Computed values

- AuAs3Te4 (space group I4/mmm, No. 139): r²SCAN+rVV10 ωp 8.64 eV, root-mean-square Fermi velocity 12.6 ×10⁵ m/s, ρ0 × λ 8.89 ×10⁻¹⁶ Ω m², min. plasma freq. 6.67 eV, maximum plasma frequency 9.47 eV, ρλ product along the best axis 7.69 ×10⁻¹⁶ Ω m²
- wurtzite cadmium sulphide (space group P63mc, No. 186), under +4.5% shear between [0001] and [11-20]: SevenNet-0 (machine-learned potential) energy difference ΔE with respect to the unstrained lattice 2.010 meV/atom, shear component of the stress tensor 0.569 GPa
- NbMoNi14 (space group P4/mmm): r²SCAN Nb 4d projected DOS at the Fermi level (states/eV per Nb atom) 0.28, Mo 4d projected DOS at the Fermi level (states/eV per Mo atom) 0.77, Ni 3d projected DOS at the Fermi level (states/eV per Ni atom) 1.01
- FeP3O9 (space group P-1): r²SCAN+U ΔEf -2.24 eV/atom
- lithium monosilicide (space group Fd-3m, No. 227): r²SCAN mass density 1.95 g/cm^3, energy relative to the most stable decomposition products 343 meV/atom, cohesive energy per atom 2.99 eV/atom, electronic density of states at the Fermi level N(EF) 0.35 per eV per atom; vs expt.: LiSi (I41/a): density = 1.852 g/cm³
- C10H16CdN2O4S4 (space group P-1): r²SCAN+rVV10 electron m* at 7° relative to the a axis 2.6 mₑ, me* (19° from [111]) 8.3 mₑ, me* (5° from [01−1]) 30 mₑ
- Ca3GdSb3 (space group Cc): r²SCAN+rVV10 shifted to the HSE06 gap long-wavelength index of refraction 3.48, high-frequency dielectric constant ε∞ 12.1, refractive index n (λ = 589 nm) 4.08, Δn (long-wavelength limit) 0.078, birefringence at a wavelength of 589 nm 0.340, direct absorption onset at α = 1 μm⁻¹ 1.25 eV
- Mo3V2TiB4 (space group Amm2, No. 38): r²SCAN magnetization M 0.00 μB per atom
- Al2Ba3P4 (space group C2/c, No. 15), T = 300 K: r²SCAN+rVV10 grain-interior phonon thermal conductivity parallel to a at 100 nm grain size 1.3 W/(m K), grain-interior phonon thermal conductivity parallel to b at 100 nm grain size 1.4 W/(m K), lattice thermal conductivity κL of an individual 100 nm crystallite along the c axis 1.2 W/(m K)
- strontium orthogermanate (space group P21/c, No. 14): DD-RSH-CAM with spin-orbit coupling calculated VBM–CBM gap 7.42 eV
- BeAl2O4 (space group Pnma): r²SCAN Vzz(Be) 0.23 ×10²¹ V/m², Be quadrupolar asymmetry parameter ηQ 0.85, absolute value of eQV_zz/h at the beryllium nucleus 0.292 MHz, highest ν_NQR(Be) 0.162 MHz
- Mn2CrSi6 (space group C222, No. 21): r²SCAN shifted to the HSE06 gap calculated absorption edge offset above Eg 0.01 eV, direct absorption onset at α = 10 μm⁻¹ 0.48 eV, direct optical absorption coefficient α at λ = 589 nm 38 per μm, maximum theoretical PV efficiency for a 0.5-micrometer-thick absorber (direct absorption only) 5.7 %
- Rh2VMg (space group Fm-3m, No. 225): r²SCAN+SOC m_orb(V) for M ∥ c -0.013 μ_B
- ThP2O6F2 (space group P-3m1, No. 164): r²SCAN+rVV10 Vzz(Th) 32.5 ×10²¹ V/m², Th quadrupolar asymmetry parameter ηQ 0.00, absolute value of eQV_zz/h at the thorium nucleus 2447 MHz, highest ν_NQR(Th) 734 MHz, Vzz(P) 6.15 ×10²¹ V/m², P quadrupolar asymmetry parameter ηQ 0.00
- Ir3Zr5 (space group P63/mcm, No. 193): r²SCAN spectral reflectance R(λ) at 450 nm 53 %, spectral reflectance R(λ) at 550 nm 56 %, spectral reflectance R(λ) at 633 nm 59 %, spectral reflectance R(λ) at 650 nm 59 %
- rutile SnO2 (space group P42/mnm), In on Sn's site next to interstitial H: HSE06 binding energy of the complex (In_Sn^0 + H_i^+ → (In_Sn–H_i)^+, energy released on pairing) 0.35 eV, binding energy of the complex (In_Sn^- + H_i^+ → (In_Sn–H_i)^0, energy released on pairing) 0.63 eV